[PET-MAD-S 1.6 (machine-learned potential)] Ba1 In1 Pd1 [P-6m2]: formation enthalpy = -0.6 eV/atom
[GGA-PBEsol] Ir1 Rh3 [Pm-3m], [001] axis strained uniaxially by -3%: lowest ω_opt(Γ) (< 0 if imaginary) = 152.3 cm-1
[r²SCAN] Co2 Sc1 Zr1 [P4/mmm]: nearest-neighbour bond length d(Sc–Co) = 2.75 Å, nearest-neighbour bond length d(Zr–Co) = 2.75 Å
[r²SCAN] B2 Ca1 Rh2 [Fddd]: root-mean-square displacement of Ca along one axis at 0 K = 0.053 Å, root-mean-square displacement of Rh along one axis at 0 K = 0.032 Å, root-mean-square displacement of B along one axis at 0 K = 0.061 Å